DFT results

cubic zinc titanium selenide (ZnTi$_{2}$Se$_{4}$) (space group Fd$\bar{3}$m, no. 227) was studied in r2SCAN + SOC, where its orbital moment per Ti atom (M ∥ a) equals -0.015 μ_B. Within r²SCAN, Ti2W3 (space group R-3m) is found to have an elastic modulus c$_{11}$ of 327 GPa, an elastic modulus c$_{12}$ of 178 GPa, an elastic modulus c$_{13}$ of 169 GPa, an elastic modulus c$_{33}$ of 321 GPa, an elastic modulus c$_{44}$ of 84.6 GPa and an elastic modulus c$_{14}$ of 3.4 GPa. The point defect Si$_{\mathrm{i}}$ in cubic lithium magnesium silicide (Li$_{2}$MgSi) (space group P$\bar{4}$3m, no. 215) (at the defect's most favorable μ limit) was studied in r2SCAN with HSE06 band edges (remark: further charges may be stable), where its formation energy for E$_{F}$ in the middle of the band gap equals 3.08 eV. Within r²SCAN, tetragonal lanthanum iron zinc carbide (LaFe$_{2}$Zn$_{2}$C) (space group P4/mmm, no. 123) (remark: doubtful: the run may have ended in a false, metastable or unconverged electronic or spin state) is found to have a net spin moment of 0.7 Bohr magnetons per atom. cubic Na$_{3}$(SeO$_{4}$)F (space group P$\bar{4}$3m, no. 215) was studied in r²SCAN, where its enthalpy of formation equals -1.8 eV/atom. Within r²SCAN, CmSiBO5 (space group P31) is found to have an average Bader charge of Cm of 2.26 e, an average Bader charge of Si of 3.31 e, an average Bader charge of B of 2.44 e and an average Bader charge of O of -1.60 e. trigonal intermetallic Nb$_{4}$V$_{2}$Mo$_{3}$ (space group P$\bar{3}$m1, no. 164) was studied in r²SCAN, where its enthalpy of formation equals -0.1 eV/atom. Within r2SCAN with HSE06 band edges, the point defect Ge$_{\mathrm{i}}$ in chalcopyrite magnesium germanium arsenide (remark: further charges may be stable) is found to have an emission FWHM at 300 K for electron capture in charge state +2 of 0.31 eV. Within r²SCAN, tetragonal intermetallic Ta$_{2}$Nb$_{2}$Pd (space group I4/mmm, no. 139) is found to have an enthalpy of formation of -0.1 eV/atom. cubic intermetallic HfMn$_{4}$Sn (space group F$\bar{4}$3m, no. 216) was studied in r²SCAN, where its electric field gradient (EFG) V$_{zz}$ at hafnium nuclei equals -6.58 ×10²¹ V/m², its asymmetry parameter of the electric field gradient at Hf equals 0.00, its Hf quadrupolar coupling constant C$_{Q}$ (absolute value) equals 536 MHz, its frequency of the uppermost Hf NQR line equals 115 MHz, its electric field gradient (EFG) V$_{zz}$ at manganese nuclei equals -5.55 ×10²¹ V/m² and its asymmetry parameter of the electric field gradient at Mn equals 0.50. trigonal yttrium thorium nitride (YTh$_{5}$N$_{4}$) (space group P$\bar{3}$m1, no. 164) was studied in r²SCAN, where its net spin moment equals 0.0 Bohr magnetons per atom. Within r2SCAN with HSE06 band edges, the point defect Li$_{\mathrm{Mg}}$ in tetragonal ordered Mg$_{0.4}$Zn$_{0.6}$Se$_{0.2}$S$_{0.8}$ (space group I$\bar{4}$m2, no. 119) (remark: further charges may be stable) is found to have a ZPL of the conduction-band-to-defect transition (initial charge state 0) of 2.51 eV, a reorganisation energy λ for electron capture by a centre of charge 0 of 0.55 eV, an avg. phonon energy (e⁻ capture at q = 0) of 38 meV, a lower bound on the HR factor for electron capture at charge 0 of 14.4, a classical NMP barrier (e⁻ capture, initial charge state 0) of 1.75 eV and a vertical emission energy for radiative electron capture by the 0 state of 1.96 eV. Within r2SCAN+rVV10, rhombohedral sodium silver indium bromide (Na$_{2}$AgInBr$_{6}$) (space group R3, no. 146) is found to have an average Bader volume per Na atom of 9.6 Å^3, an average Bader volume per Ag atom of 20.2 Å^3, an average Bader volume per In atom of 15.4 Å^3 and an average Bader volume per Br atom of 37.4 Å^3. Within HSE, a nearest-neighbor Li$_{\mathrm{i}}$–S$_{\mathrm{O}}$ pair in monoclinic hafnium oxide (space group P2$_{1}$/c, no. 14) (remark: a level of S_O–Li_i may be missing) is found to have a (3+/+) level relative to the valence band maximum of 1.86 eV and a (3+/+) level's depth below the conduction band minimum of 3.83 eV. monoclinic intermetallic Sr$_{2}$PdSn$_{2}$ (space group C2/m, no. 12) was studied in r²SCAN, where its electric field gradient (EFG) V$_{zz}$ at palladium nuclei equals 5.35 ×10²¹ V/m², its asymmetry parameter of the electric field gradient at Pd equals 0.22, its Pd quadrupolar coupling constant C$_{Q}$ (absolute value) equals 85.4 MHz and its frequency of the uppermost Pd NQR line equals 25.4 MHz. Electrons as charge carriers in monoclinic strontium silver scandium telluride (SrAgScTe$_{3}$) (space group P2$_{1}$/m, no. 11) was studied in r2SCAN + SOC (remark: The undoped crystal's own electrons and holes change the coefficient by 10 μV/K or more up to 10¹⁸ per cm³ at 600 K and up to 10¹⁹ at 900 K, and the second set's often at heavier doping and lower temperature too. Those values hang on the gap, and on giving electrons and holes the same relaxation time. r2SCAN usually makes a gap too narrow. HSE06 gives these bands a gap of 0.81 eV), where its peak τ-scaled power factor σS²/τ at 300 K equals 4.7 ×10¹⁰ W/(m K² s), its peak τ-scaled power factor σS²/τ at 600 K equals 10 ×10¹⁰ W/(m K² s) and its peak τ-scaled power factor σS²/τ at 900 K equals 16 ×10¹⁰ W/(m K² s).